Computed values

At the PET-OMAD-S (machine-learned potential) level, Sn2Cd2Cu4Te7S [Cm] shows a volume of the unit cell of 906.3 Å³, a number of atoms in the cell of 32 and a volume per atom of 28.32 Å³.